rhombohedral HfZn2GeO6 (#146) by PBE -> volume of the conventional unit cell (hexagonal axes, 30 atoms) 325.9 Å³
FeIr3 (P63/mmc) by PET-OMat-S (machine-learned potential) (remark: not the ground state) -> volume of the conventional unit cell 111.0 Å³, number of formula units Z 2